{"formula": "Zr₄GeSn₃", "sg": "P4̄3m", "xc": "r²SCAN", "volume of the unit cell [Å³]": 269.5, "number of formula units Z": 1}
{"formula": "K4Na2Mn2O7", "sg": "P21/c", "xc": "PBE+U", "volume of the unit cell [Å³]": 530.1, "number of formula units Z": 2}
{"formula": "KAgCl₃", "sg": "C2/c", "xc": "r²SCAN", "volume of the unit cell [Å³]": 555.8, "number of formula units Z": 4, "volume per atom [Å³]": 27.79}
{"formula": "MoCo₃", "sg": "Pmmn", "xc": "SevenNet-0 (machine-learned potential)", "volume of the unit cell [Å³]": 92.80, "number of formula units Z": 2}
{"formula": "TiPtHg", "sg": "P4/nmm", "xc": "GGA-PBEsol", "volume of the unit cell (6 atoms) [Å³]": 103.6, "volume per atom [Å³]": 17.26}
{"formula": "Mo₃VSe₈", "sg": "Pmm2", "xc": "optB88-vdW", "volume of the unit cell [Å³]": 256.0, "number of formula units Z": 1}
{"formula": "Sr2TaTiO6", "sg": "Fm-3m", "xc": "GGA-PBE", "volume of the unit cell [Å³]": 516.2, "number of formula units Z": 4}
{"formula": "HgZnTe₂", "sg": "R3m", "xc": "Stillinger-Weber (force field)", "volume of the unit cell (hexagonal axes) [Å³]": 370.5, "number of formula units Z": 3}
{"formula": "KAu₂Cd₄", "sg": "P4₂/mnm", "xc": "r²SCAN", "volume of the unit cell [Å³]": 329.0, "number of atoms in the cell": 14, "volume per atom [Å³]": 23.50}
{"formula": "Lu₄Te₃S₂O₂", "sg": "C2", "xc": "GGA-PBEsol", "volume of the unit cell [Å³]": 516.0, "number of formula units Z": 2}
{"formula": "rock-salt AgBr", "sg": "Fm-3m", "xc": "SevenNet-l3i5 (machine-learned potential)", "volume of the unit cell [Å³]": 200.5, "number of atoms in the cell": 8}
{"formula": "GaAlN₂", "sg": "R3m", "xc": "r²SCAN+D3(BJ)", "volume of the unit cell (hexagonal axes, 12 atoms) [Å³]": 132.0}
{"formula": "Ga₂GeO", "sg": "Fdd2", "xc": "r²SCAN", "volume of the unit cell [Å³]": 545.2, "number of atoms in the cell": 32}
{"formula": "W3VS6Se2", "sg": "P3m1", "xc": "PBE+D3(BJ)", "volume of the unit cell (12 atoms) [Å³]": 212.7}
{"formula": "Pd5InAs", "sg": "P4/mmm", "xc": "GGA-PBEsol", "volume of the unit cell [Å³]": 110.7, "number of atoms in the cell": 7}
{"formula": "NaNbB4", "sg": "Immm", "xc": "GGA-PBE", "volume of the unit cell [Å³]": 361.8, "number of formula units Z": 6}
{"formula": "In₂B₂As₃Sb", "sg": "Fmm2", "xc": "GGA-PBEsol", "volume of the unit cell [Å³]": 682.2, "number of formula units Z": 4}
{"formula": "ZrV3Co2", "sg": "Fmm2", "xc": "MACE-MPA-0 (machine-learned potential)", "volume of the unit cell (Z = 4) [Å³]": 336.3, "volume per atom [Å³]": 14.01}
{"formula": "HfCoZn", "sg": "Cmcm", "xc": "r²SCAN", "volume of the unit cell [Å³]": 177.7, "number of atoms in the cell": 12}
{"formula": "tellurite (TeO₂)", "xc": "HSE06+D3", "volume of the unit cell [Å³]": 361.7, "number of atoms in the cell": 24, "volume per atom [Å³]": 15.07}
{"formula": "Sn₂Pb₇Si", "sg": "R3m", "xc": "MACE-MPA-0 (machine-learned potential)", "volume of the unit cell (hexagonal axes, Z = 3) [Å³]": 1152}
{"formula": "ScInS₃", "sg": "Cm", "xc": "MACE-MPA-0 (machine-learned potential)", "volume of the unit cell (20 atoms) [Å³]": 441.3}
{"formula": "Zr4Mn3Fe3Ni2", "sg": "R-3m", "xc": "r²SCAN", "volume of the unit cell (hexagonal axes) [Å³]": 547.6, "number of formula units Z": 3, "volume per atom [Å³]": 15.21}
{"formula": "Mg2V2O7", "sg": "P-1", "xc": "PET-MAD-S 1.6 (machine-learned potential)", "volume of the unit cell (Z = 2) [Å³]": 266.8, "volume per atom [Å³]": 12.13}
{"formula": "Zr₄SnS₈", "sg": "R3̄m", "xc": "r²SCAN+rVV10", "volume of the unit cell (hexagonal axes) [Å³]": 923.1, "number of atoms in the cell": 39, "volume per atom [Å³]": 23.67}
{"formula": "CsInF₂Cl₂", "sg": "P4/mmm", "xc": "PBEsol+D3(BJ)", "volume of the unit cell (6 atoms) [Å³]": 145.6}
{"formula": "Lu₂BeSi", "sg": "P2₁/m", "xc": "r²SCAN", "volume of the unit cell (8 atoms) [Å³]": 156.7}
{"formula": "Al₄GeS₄", "sg": "F4̄3m", "xc": "r²SCAN", "volume of the unit cell (Z = 4) [Å³]": 1000}
{"formula": "wurtzite ZnTe", "sg": "P6₃mc", "xc": "GGA-PBEsol", "volume of the unit cell [Å³]": 111.8, "number of atoms in the cell": 4}
{"formula": "PbSn₃TeSe₃", "sg": "Amm2", "xc": "MACE-MPA-0 (machine-learned potential)", "volume of the unit cell (Z = 2) [Å³]": 481.8}
{"formula": "Y₄ZnN₄O", "sg": "P4̄3m", "xc": "GGA-PBEsol", "volume of the unit cell (10 atoms) [Å³]": 144.4, "volume per atom [Å³]": 14.44}
{"formula": "PtCuAl₃", "sg": "P3m1", "xc": "PET-MAD-S 1.6 (machine-learned potential)", "volume of the unit cell [Å³]": 76.96, "number of formula units Z": 1}